First-principles data

| Crystal | Symmetry | Theory | Result |
|---|---|---|---|
| orthorhombic NaBeB3O6 | C2221 | r2SCAN | cell volume 484.9 Å³; number of atoms in the cell 44 |
| trigonal ZrSi4C5 | P3m1 | PBEsol | unit cell volume 114.0 Å³; number of formula units Z 1 |